BiSbTe3 in P21/m; PET-MAD-S 1.6+D3(BJ) (machine-learned potential); volume of the unit cell (Z = 2): 340.6 Å³